{"formula": "Sr4Ca4Mg3Ag", "sg": "P1", "xc": "PET-OMAD-S (machine-learned potential)", "volume of the conventional unit cell [Å³]": 449.8, "number of atoms in the cell": 12}
{"formula": "Cd2 S1 Se2 Zn1", "sg": "P3m1, No. 156", "xc": "Stillinger-Weber (force field)", "cell volume V (Z = 1) [Å³]": 150.3}